{"formula": "Sc2InZrN2", "sg": "P6_3/mmc, No. 194", "xc": "DFT-r2SCAN", "mass per unit volume [g/cc]": 5.85, "energy above the lowest-energy combination of other phases [meV atom⁻¹]": 13, "cohesive energy [eV/atom]": 5.89, "DOS at EF [per eV per atom]": 0.23}